[PBEsol] Mg2Hg3Se3Te2 (space group R3m), (0001) plane strained biaxially by +1.5%: total energy per atom referenced to zero strain = 3.191 meV/atom, half-trace of the in-plane stress tensor (compression negative) = 1.122 GPa
[PET-OMat-S+D3(BJ) (machine-learned potential)] skippenite (Bi2Se2Te) (space group R-3m), (11-20) plane strained biaxially by +4.5%: total energy per atom referenced to zero strain = 19.01 meV/atom, half-trace of the in-plane stress tensor (compression negative) = 1.984 GPa
[r2SCAN] Ru2BiO6 (space group P-31m), (0001) plane strained biaxially by +1%: total energy per atom referenced to zero strain = 1.681 meV/atom, half-trace of the in-plane stress tensor (compression negative) = 2.257 GPa
[MACE-MPA-0+D3(BJ) (machine-learned potential)] La4Ti3O12 (space group R-3), strained +5.4% in shear between [11-20] and [1-100]: total energy per atom referenced to zero strain = 9.650 meV/atom, τ_shear = 4.698 GPa
[PBEsol] GeSi2 (space group P-3m1), (0001) plane strained biaxially by +1%: total energy per atom referenced to zero strain = 2.589 meV/atom, half-trace of the in-plane stress tensor (compression negative) = 1.964 GPa
[PET-MAD-S 1.6 (machine-learned potential)] MoCr5AlGa (space group Pmm2), under biaxial strain of +2.4% in the (001) plane, other dimensions fixed: total energy per atom referenced to zero strain = 20.29 meV/atom, half-trace of the in-plane stress tensor (compression negative) = 10.33 GPa
[EAM (force field)] CoPtCu5 (space group Cm), (001) plane strained biaxially by -1%: total energy per atom referenced to zero strain = 2.021 meV/atom, half-trace of the in-plane stress tensor (compression negative) = -2.797 GPa
[PET-OMAD-S (machine-learned potential)] WPt4 (space group I4/m), (110) plane strained biaxially by +1.2%: total energy per atom referenced to zero strain = 4.810 meV/atom, half-trace of the in-plane stress tensor (compression negative) = 4.269 GPa
[PET-OMAD-S (machine-learned potential)] ZrTi2AgN (space group P4/mmm), uniaxially strained by +2% along [110], zero transverse strain: total energy per atom referenced to zero strain = 4.922 meV/atom, uniaxial stress (tension positive) = 5.176 GPa
[GFN1-xTB (tight binding)] GaAl2P3 (space group Cc), under uniaxial strain of +1% in the [100] direction: total energy per atom referenced to zero strain = 0.659 meV/atom, uniaxial stress (tension positive) = 0.992 GPa
[MACE-MPA-0 (machine-learned potential)] RhSn2 (space group I4/mcm), (110) plane strained biaxially by +1%: total energy per atom referenced to zero strain = 2.535 meV/atom, half-trace of the in-plane stress tensor (compression negative) = 1.970 GPa
[SevenNet-l3i5 (machine-learned potential)] YAlO3 (space group Pnma), -1.2% uniaxial strain along [100]: total energy per atom referenced to zero strain = 1.025 meV/atom, uniaxial stress (tension positive) = -2.609 GPa